First-principles data

Q: What does r²SCAN+U give for Nd2NiMnO6 in P21/c?
A: The isochoric heat capacity CV at T = 50 K is 28 J/(mol K), the isochoric heat capacity CV at T = 100 K is 77 J/(mol K), the isochoric heat capacity CV at T = 200 K is 156 J/(mol K), the isochoric heat capacity CV at T = 298 K is 196 J/(mol K), the isochoric heat capacity CV at T = 600 K is 233 J/(mol K) and the isochoric heat capacity CV at T = 1000 K is 243 J/(mol K).

Task: estimate the r2SCAN meta-GGA result for La3IrAu in P-1.
Answer: energy above the hull (EAH) 61 meV per atom, atomisation energy per atom 5.19 eV/atom, total DOS at the Fermi energy 0.73 per eV per atom, bare Sommerfeld coefficient 8.55 mJ/(mol K²), density 9.08 g/cc and E_form (SOC) -0.715 eV/atom

Q: What does r2SCAN meta-GGA give for CuGaSeS in Cc?
A: The average linear CTE at 300 K is 8.850 ppm/°C, the thermodynamic Grüneisen parameter γth at 300 K is 1.078, the molar heat capacity at constant pressure and 300 K is 92.88 J/(mol K) and the S(298.15 K) is 130.88 J/(mol K).

Q: What does r²SCAN+rVV10 give for VSb3Se8 in R-3m?
A: The vibrational entropy at 50 K is 61 J/(mol K), the vibrational entropy at 100 K is 174 J/(mol K), the vibrational entropy at 200 K is 346 J/(mol K), the vibrational entropy at 298 K is 457 J/(mol K), the vibrational entropy at 600 K is 662 J/(mol K) and the vibrational entropy at 1000 K is 814 J/(mol K).

Task: estimate the PBEsol+DMFT result for CoRh4 in I4/m.
Answer: electronic specific-heat coefficient γ 33.020 mJ/(mol K²)

Task: estimate the r2SCAN meta-GGA result for ZrPd14In in P4/mmm.
Answer: energy above the hull (EAH) 30 meV per atom, atomisation energy per atom 4.44 eV/atom, total DOS at the Fermi energy 0.85 per eV per atom, bare Sommerfeld coefficient 32.0 mJ/(mol K²) and density 11.37 g/cc

Q: What does r2SCAN meta-GGA give for Hf2Fe2Co5 in Fmmm?
A: The energy above the hull (EAH) is 93 meV per atom, the atomisation energy per atom is 5.27 eV/atom, the total DOS at the Fermi energy is 0.67 per eV per atom, the bare Sommerfeld coefficient is 14.13 mJ/(mol K²), the density is 10.75 g/cc and the E_form (SOC) is -0.199 eV/atom.

Q: What does PBEsol+DMFT give for VWCr2 in Fm-3m?
A: The electronic specific-heat coefficient γ is 6.500 mJ/(mol K²).

Q: What does r2SCAN meta-GGA give for Na3Cd2SbO6 in C2/m?
A: The vibrational entropy at 50 K is 18 J/(mol K), the vibrational entropy at 100 K is 70 J/(mol K), the vibrational entropy at 200 K is 180 J/(mol K), the vibrational entropy at 298 K is 271 J/(mol K), the vibrational entropy at 600 K is 460 J/(mol K) and the vibrational entropy at 1000 K is 607 J/(mol K).

Task: estimate the r2SCAN meta-GGA result for Sr2RhPdSn4 in Amm2.
Answer: energy above the hull (EAH) 5 meV per atom, atomisation energy per atom 3.97 eV/atom, total DOS at the Fermi energy 0.39 per eV per atom, bare Sommerfeld coefficient 7.28 mJ/(mol K²), density 7.15 g/cc and E_form (SOC) -0.693 eV/atom

Q: What does PBEsol+DMFT give for VCu in P4/mmm?
A: The electronic specific-heat coefficient γ is 9.610 mJ/(mol K²).

Q: What does r2SCAN meta-GGA give for ScRhP in P21/m?
A: The energy above the hull (EAH) is 8 meV per atom, the atomisation energy per atom is 5.67 eV/atom, the total DOS at the Fermi energy is 0.54 per eV per atom, the bare Sommerfeld coefficient is 3.78 mJ/(mol K²) and the density is 6.55 g/cc.

Task: estimate the r2SCAN meta-GGA result for SrCu2SiS4 in I-42m.
Answer: vibrational entropy at 50 K 34.4 J/(mol K), vibrational entropy at 100 K 94.4 J/(mol K), vibrational entropy at 200 K 189.6 J/(mol K), vibrational entropy at 298 K 257.6 J/(mol K), vibrational entropy at 600 K 388.0 J/(mol K) and vibrational entropy at 1000 K 488.0 J/(mol K)

Task: estimate the PBEsol+DMFT result for MoSi2-type Ti2Pd in I4/mmm (biaxially strained by -4.5% in the (100) plane).
Answer: electronic specific-heat coefficient γ 6.915 mJ/(mol K²)

Task: estimate the r²SCAN+rVV10 result for TaF5 in C2/m.
Answer: vibrational entropy at 50 K 18.6 J/(mol K), vibrational entropy at 100 K 52.8 J/(mol K), vibrational entropy at 200 K 112.2 J/(mol K), vibrational entropy at 298 K 157.2 J/(mol K), vibrational entropy at 600 K 249.0 J/(mol K) and vibrational entropy at 1000 K 322.2 J/(mol K)
Experiment gives TaF5 (C2/m) a standard entropy of 170 J/(mol K) (monoclinic).

Q: What does r2SCAN meta-GGA give for Fe3Co5 in C2?
A: The energy above the hull (EAH) is 33 meV per atom, the atomisation energy per atom is 4.84 eV/atom, the total DOS at the Fermi energy is 0.57 per eV per atom, the bare Sommerfeld coefficient is 10.64 mJ/(mol K²) and the density is 8.49 g/cc.

Task: estimate the r2SCAN meta-GGA result for orthorhombic AgAlO2.
Answer: isochoric heat capacity CV at T = 50 K 21.2 J/(mol K), isochoric heat capacity CV at T = 100 K 37.6 J/(mol K), isochoric heat capacity CV at T = 200 K 60.8 J/(mol K), isochoric heat capacity CV at T = 298 K 74.4 J/(mol K), isochoric heat capacity CV at T = 600 K 91.2 J/(mol K) and isochoric heat capacity CV at T = 1000 K 96.4 J/(mol K)

Q: What does r2SCAN meta-GGA give for Mg8Ag6In in R-3?
A: The energy above the hull (EAH) is 80 meV per atom, the atomisation energy per atom is 2.33 eV/atom, the total DOS at the Fermi energy is 0.41 per eV per atom, the bare Sommerfeld coefficient is 14.5 mJ/(mol K²) and the density is 5.06 g/cc.

Task: estimate the r²SCAN+rVV10 result for Ba5P2 in C2/c.
Answer: energy above the hull (EAH) 35 meV per atom, atomisation energy per atom 3.48 eV/atom, total DOS at the Fermi energy 0.52 per eV per atom, bare Sommerfeld coefficient 8.61 mJ/(mol K²) and density 4.45 g/cc

Q: What does r2SCAN meta-GGA give for Ni2HfGe in P63/mmc?
A: The energy above the hull (EAH) is 26 meV per atom, the atomisation energy per atom is 5.51 eV/atom, the total DOS at the Fermi energy is 0.73 per eV per atom, the bare Sommerfeld coefficient is 6.92 mJ/(mol K²), the density is 10.93 g/cc and the E_form (SOC) is -0.625 eV/atom.

Task: estimate the r2SCAN meta-GGA result for TiTaZn4 in F-43m.
Answer: energy above the hull (EAH) 58 meV per atom, atomisation energy per atom 3.26 eV/atom, total DOS at the Fermi energy 0.50 per eV per atom, bare Sommerfeld coefficient 7.14 mJ/(mol K²), density 9.28 g/cc and E_form (SOC) -0.167 eV/atom

Task: estimate the PBEsol+DMFT result for Nb5Mn in Cmmm.
Answer: electronic specific-heat coefficient γ 15.702 mJ/(mol K²)

Task: estimate the r2SCAN meta-GGA result for a-W-N (38 at.% N, balance W) (remark: a learned potential made the glass).
Answer: vibrational entropy (300 K) 3.15 k_B per atom and zero-point energy (ZPE) 54.9 meV per atom

Task: estimate the PBEsol+DMFT result for CV2 in P-3m1 (uniaxial [0001] strain of +2.4%).
Answer: electronic specific-heat coefficient γ 2.916 mJ/(mol K²)
Experimentally, unstrained VC0.5 (alloy, orthorhombic, Pbcn) has a Sommerfeld coefficient of 2.27 mJ/(mol K²).

Q: What does r2SCAN meta-GGA give for LiLaS2 in P21/c?
A: The isochoric heat capacity CV at T = 50 K is 21.6 J/(mol K), the isochoric heat capacity CV at T = 100 K is 52.8 J/(mol K), the isochoric heat capacity CV at T = 200 K is 80.8 J/(mol K), the isochoric heat capacity CV at T = 298 K is 90.0 J/(mol K), the isochoric heat capacity CV at T = 600 K is 97.2 J/(mol K) and the isochoric heat capacity CV at T = 1000 K is 98.8 J/(mol K).

Task: estimate the r2SCAN meta-GGA result for LaScMgZn in P4mm.
Answer: energy above the hull (EAH) 60 meV per atom, atomisation energy per atom 2.99 eV/atom, total DOS at the Fermi energy 0.88 per eV per atom, bare Sommerfeld coefficient 8.24 mJ/(mol K²) and density 4.60 g/cc

Q: What does PBEsol+DMFT give for LiFeN in Pmn21?
A: The electronic specific-heat coefficient γ is 9.504 mJ/(mol K²).

Task: estimate the first-order quasi-harmonic phonons in HSE06 (with r²SCAN's k-mesh correction) result for Mg4V6N12Te in I-43m.
Answer: αL (directional avg., 300 K, HSE06) 3.2 ppm/°C, HSE06 mean CLTE, 300 K to 1000 K 4.7 ppm/°C, average Grüneisen parameter at 300 K (HSE06) 0.52, isochoric temperature derivative of pressure at 300 K from the HSE06 hybrid functional 0.99 MPa/K, B_Reuss at 300 K from HSE06 100.9 GPa and heat capacity at constant pressure at 300 K by HSE06 409 J/(mol K)

Task: estimate the PBEsol+DMFT result for a (11-20)-oriented surface of ordered Hf0.25Zr0.25Ti0.5N in R-3m (6.2 Å thick layer).
Answer: electronic specific-heat coefficient γ 3.194 mJ/(mol K²)

Q: What does PBEsol+DMFT give for D022 Pd3In?
A: The electronic specific-heat coefficient γ is 2.904 mJ/(mol K²).

Q: What does PBEsol+DMFT give for ReCrB2 in Amm2?
A: The electronic specific-heat coefficient γ is 7.340 mJ/(mol K²).

Task: estimate the r2SCAN meta-GGA result for Mg8PdAu2 in C2/m.
Answer: energy above the hull (EAH) 32 meV per atom, atomisation energy per atom 2.67 eV/atom, total DOS at the Fermi energy 0.32 per eV per atom, bare Sommerfeld coefficient 8.2 mJ/(mol K²), density 5.44 g/cc and E_form (SOC) -0.438 eV/atom